DFT results

MACE-MPA-0 (machine-learned potential) predicts that U$_{2}$PdC$_{2}$ (uranium palladium carbide) (I4/mmm) has a cell volume of 153.3 Å³, a number of formula units Z of 2 and a volume per atom of 15.33 Å³.

r²SCAN+D3(BJ)-ATM predicts that Sc$_{3}$BiTe$_{2}$ (scandium bismuth telluride) (I4/mmm) has a cell volume of 307.7 Å³ and a number of formula units Z of 2.

DFT-PBE gives LiTaO$_{3}$ (lithium tantalum oxide) (P4mm) a cell volume (5 atoms) of 62.00 Å³ and a volume per atom of 12.40 Å³.

DFT-r2SCAN predicts that Na$_{6}$WO$_{4}$(O$_{2}$)$_{2}$ (Fd$\bar{3}$m) has a cell volume of 2036 Å³ and a number of atoms in the cell of 120.

r²SCAN+U gives CrVCl$_{2}$F$_{4}$ (C2/c) a cell volume of 618.2 Å³, a number of formula units Z of 4 and a volume per atom of 19.32 Å³.

DFT-PBEsol gives Ta$_{2}$NbP (tantalum niobium phosphide) (Cmcm) a cell volume (16 atoms) of 257.7 Å³ and a volume per atom of 16.10 Å³.

DFT-PBEsol gives CaSF (C2/m) a cell volume (Z = 4) of 218.5 Å³.

PBE+D3(BJ) predicts that BiP (bismuth phosphide) (R3m) has a cell volume (hexagonal axes) of 148.4 Å³ and a number of atoms in the cell of 6.

DFT-r2SCAN predicts that InS (R3m) has a cell volume (hexagonal axes) of 329.8 Å³ and a number of atoms in the cell of 12.

DFT-r2SCAN predicts that Bi$_{2}$TeSe$_{5}$ (P$\bar{1}$) has a cell volume of 730.6 Å³ and a number of formula units Z of 3.

DFT-PBE predicts that cubic BSb has a cell volume (Z = 4) of 147.2 Å³.

MACE-MPA-0 (machine-learned potential) gives Al$_{2}$NP (P$\bar{4}$m2) a cell volume (Z = 1) of 59.06 Å³ and a volume per atom of 14.76 Å³.

DFT-r2SCAN predicts that LaSc$_{3}$Se$_{6}$ (lanthanum scandium selenide) (P2$_{1}$/m) has a cell volume of 485.6 Å³ and a number of atoms in the cell of 20.

MACE-MPA-0 (machine-learned potential) gives intermetallic Pd$_{5}$Sn (C2/m) a cell volume (Z = 2) of 193.4 Å³.

DFT-PBEsol gives Li$_{2}$HgGeS$_{2}$Te$_{2}$ (C2) a cell volume (16 atoms) of 398.5 Å³.

DFT-r2SCAN gives Ag$_{5}$SnSe$_{5}$ (silver tin selenide) (C2/m) a cell volume of 498.3 Å³ and a number of formula units Z of 2.

B3LYP gives MgPbHg$_{2}$Te$_{4}$ (magnesium lead mercury telluride) (I$\bar{4}$2m) a cell volume (16 atoms) of 642.1 Å³.

DFT-r2SCAN gives intermetallic Ta$_{4}$WIr$_{5}$ (P4/mmm) a cell volume of 156.2 Å³ and a number of formula units Z of 1.

DFT-r2SCAN gives Ge5CdSe4Te2 (Pmm2) a cell volume of 291.6 Å³ and a number of atoms in the cell of 12.

DFT-HSE06 predicts that intermetallic YCuPb$_{5}$ (P4/mmm) has a cell volume (7 atoms) of 193.3 Å³.

r²SCAN+rVV10 predicts that GeTe (P2$_{1}$3) has a cell volume (8 atoms) of 218.6 Å³ and a volume per atom of 27.33 Å³.

DFT-r2SCAN predicts that Er6BeS5 (C2/m) has a cell volume (Z = 2) of 493.9 Å³.

DFT-PBEsol predicts that Na$_{3}$Sb (sodium antimonide) (Pmm2) has a cell volume of 111.8 Å³ and a number of formula units Z of 1.

DFT (LDA) gives Janus SnSSe (P3m1) a cell volume of 69.33 Å³, a number of formula units Z of 1 and a volume per atom of 23.11 Å³.

HISS predicts that Cs2Ag2SeTe (P-6m2) has a cell volume (6 atoms) of 211.7 Å³.

PET-MAD-S 1.6 (machine-learned potential) gives intermetallic Ti$_{2}$Au$_{4}$Cd$_{3}$ (P$\bar{3}$m1) a cell volume of 163.5 Å³, a number of atoms in the cell of 9 and a volume per atom of 18.17 Å³.

DFT-r2SCAN predicts that intermetallic Sc$_{2}$Cu$_{3}$ (Fdd2) has a cell volume of 646.0 Å³, a number of atoms in the cell of 40 and a volume per atom of 16.15 Å³.

DFT (LDA) gives ScGe$_{2}$SbSe$_{5}$ (P3m1) a cell volume of 203.0 Å³ and a number of atoms in the cell of 9.

DFT-PBE gives rutile RuO$_{2}$ a cell volume of 64.28 Å³, a number of formula units Z of 2 and a volume per atom of 10.71 Å³.

EAM (force field) predicts that intermetallic FeNi$_{5}$ (Cmmm) has a cell volume (12 atoms) of 132.2 Å³.

rev-vdW-DF2 predicts that Ta2WNbMo2C3N3 (Cm) has a cell volume of 249.9 Å³, a number of atoms in the cell of 24 and a volume per atom of 10.41 Å³.

MACE-MPA-0 (machine-learned potential) predicts that intermetallic Co$_{4}$Ni$_{3}$Ru (P2/m) has a cell volume of 91.58 Å³ and a number of atoms in the cell of 8.